We ran r2SCAN + spin-orbit coupling on holes in AgBS2 (R3c) and found that its highest power factor over relaxation time (300 K) is 6.5 ×10¹⁰ W/(m K² s), its highest power factor over relaxation time (600 K) is 12 ×10¹⁰ W/(m K² s) and its highest power factor over relaxation time (900 K) is 15 ×10¹⁰ W/(m K² s).

We ran r2SCAN + spin-orbit coupling on positive charge carriers (holes) in beta-SeO2 and found that its highest power factor over relaxation time (300 K) is 6.9 ×10¹⁰ W/(m K² s), its highest power factor over relaxation time (600 K) is 19 ×10¹⁰ W/(m K² s) and its highest power factor over relaxation time (900 K) is 27 ×10¹⁰ W/(m K² s).

We ran r2SCAN + spin-orbit coupling on positive charge carriers (holes) in Zn3Al2Te6 (R3) and found that its highest power factor over relaxation time (300 K) is 6.8 ×10¹⁰ W/(m K² s), its highest power factor over relaxation time (600 K) is 17 ×10¹⁰ W/(m K² s) and its highest power factor over relaxation time (900 K) is 28 ×10¹⁰ W/(m K² s).

We ran r2SCAN + spin-orbit coupling on CB electrons in Au3ScO6 (P-1) (remark: The undoped crystal's own electrons and holes change the coefficient by 10 μV/K or more up to 10¹⁸ per cm³ at 900 K, and the second set's often at heavier doping and lower temperature too. Those values hang on the gap, and on giving electrons and holes the same relaxation time. r2SCAN usually makes a gap too narrow. HSE06 gives these bands a gap of 2.52 eV) and found that its highest power factor over relaxation time (300 K) is 24 ×10¹⁰ W/(m K² s), its highest power factor over relaxation time (600 K) is 44 ×10¹⁰ W/(m K² s) and its highest power factor over relaxation time (900 K) is 56 ×10¹⁰ W/(m K² s).

We ran r2SCAN + spin-orbit coupling on electrons in ZrTi2Pt4Sb4 (I-42m) (remark: The undoped crystal's own electrons and holes change the coefficient by 10 μV/K or more up to 10¹⁹ per cm³ at 900 K, and the second set's often at heavier doping and lower temperature too. Those values hang on the gap, and on giving electrons and holes the same relaxation time. HSE06 gives these bands a gap of 1.40 eV) and found that its highest power factor over relaxation time (with a coefficient of at least 100 microvolt per K, 300 K) is 6.4 ×10¹⁰ W/(m K² s).

When CB electrons in Ga3AlP4 (I-42m) is calculated with r2SCAN + spin-orbit coupling, the highest power factor over relaxation time (300 K) is 14 ×10¹⁰ W/(m K² s), the highest power factor over relaxation time (600 K) is 42 ×10¹⁰ W/(m K² s) and the highest power factor over relaxation time (900 K) is 89 ×10¹⁰ W/(m K² s).

When positive charge carriers (holes) in PtN2S2 (C2/m) is calculated with r2SCAN + spin-orbit coupling, the highest power factor over relaxation time (300 K) is 31 ×10¹⁰ W/(m K² s), the highest power factor over relaxation time (600 K) is 47 ×10¹⁰ W/(m K² s) and the highest power factor over relaxation time (900 K) is 62 ×10¹⁰ W/(m K² s).

When positive charge carriers (holes) in Nb2Ir2InSb (I-42d) is calculated with HSE06 + spin-orbit coupling, the highest power factor over relaxation time (with a coefficient of at least 100 microvolt per K, 300 K) is 5.9 ×10¹⁰ W/(m K² s) and the highest power factor over relaxation time (with a coefficient of at least 100 microvolt per K, 600 K) is 24 ×10¹⁰ W/(m K² s).